{"compound": "tetragonal Ga2IrNi2PtTi2", "space_group": "P-4m2", "system": "on the lattice of Ti2IrPtNi2Al2", "method": "PBEsol+DMFT", "largest persistent d-electron local moment in the paramagnet [μB]": 0.184, "largest instantaneous d-shell moment m_inst [μB]": 1.554, "ratio of the quasiparticle effective mass to the band mass": 1.313}
{"compound": "cubic GeRu3", "space_group": "Fm-3m", "system": "on the lattice of Fe3Ge", "method": "PBEsol+DMFT", "largest persistent d-electron local moment in the paramagnet [μB]": 0.353, "largest instantaneous d-shell moment m_inst [μB]": 1.522, "ratio of the quasiparticle effective mass to the band mass": 1.311}
{"compound": "tetragonal AsHfMn2P", "space_group": "P4/nmm", "method": "PBEsol+DMFT", "largest persistent d-electron local moment in the paramagnet [μB]": 2.729, "largest instantaneous d-shell moment m_inst [μB]": 3.089}
{"compound": "monoclinic CrP2(100) surface", "space_group": "C2/m", "system": "10.6 Å film", "method": "PBEsol+DMFT", "largest persistent d-electron local moment in the paramagnet [μB]": 0.370, "largest instantaneous d-shell moment m_inst [μB]": 1.956, "ratio of the quasiparticle effective mass to the band mass": 1.259}
{"compound": "tetragonal AgAl5Co4", "space_group": "P4/mmm", "method": "PBEsol+DMFT", "largest persistent d-electron local moment in the paramagnet [μB]": 0.224, "largest instantaneous d-shell moment m_inst [μB]": 1.320, "ratio of the quasiparticle effective mass to the band mass": 1.382}
{"compound": "tetragonal Mo3N4Ta2W", "space_group": "P4mm", "system": "substitutional C impurity at the N site (C_N) (site 2 of 4), 1 in 16", "method": "PBEsol+DMFT", "largest persistent d-electron local moment in the paramagnet [μB]": 0.097, "largest instantaneous d-shell moment m_inst [μB]": 1.720}
{"compound": "orthorhombic MoNbSe4", "space_group": "Cmm2", "method": "PBEsol+DMFT", "largest persistent d-electron local moment in the paramagnet [μB]": 0.201, "largest instantaneous d-shell moment m_inst [μB]": 1.780, "ratio of the quasiparticle effective mass to the band mass": 1.136}
{"compound": "cubic PtTi3", "space_group": "Pm-3n", "method": "PBEsol+DMFT", "largest persistent d-electron local moment in the paramagnet [μB]": 0.199, "largest instantaneous d-shell moment m_inst [μB]": 1.641, "ratio of the quasiparticle effective mass to the band mass": 1.204}